DFT results

r²SCAN+U predicts that Co₃AsO₈ in No. 12 has a cell volume V of 247.2 Å³ and a number of formula units Z of 2. r²SCANh+SOC gives Au3AsS4 in Pmn21 a volume of the conventional unit cell (Z = 2) of 414.7 Å³. MACE-MPA-0 (machine-learned potential) predicts that BeZnTe₂ in No. 8 has a unit cell volume of 420.0 Å³ and a number of atoms in the cell of 16. rev-vdW-DF2 gives Cu₆SnSb in No. 25 a unit cell volume (Z = 1) of 121.1 Å³. MACE-MPA-0 (machine-learned potential) gives SrCl₂ in No. 136 a unit cell volume (Z = 2) of 208.7 Å³ and a volume per atom of 34.78 Å³. WC gives La₆TiVO₁₂ in No. 189 a conventional cell volume of 401.7 Å³ and a number of formula units Z of 1. DFT (r2SCAN) predicts that Be₆SiO₈ in No. 111 has a unit-cell volume of 113.2 Å³ and a number of formula units Z of 1. DFT-LDA gives β-Mg₂Si a unit cell volume of 245.1 Å³ and a number of atoms in the cell of 12. hybrid DFT (HSE06) predicts that Nb₃N in No. 167 has a conventional cell volume (hexagonal axes) of 351.8 Å³ and a number of formula units Z of 6. DFT (PBEsol) predicts that L10 FeNi in P4/mmm has a unit cell volume (Z = 1) of 21.51 Å³. revTPSS predicts that CaNiGe in No. 14 has a unit cell volume of 225.8 Å³ and a number of atoms in the cell of 12. r²SCAN+rVV10 predicts that RhIn₂ in No. 123 has a volume of the conventional unit cell (Z = 1) of 62.58 Å³.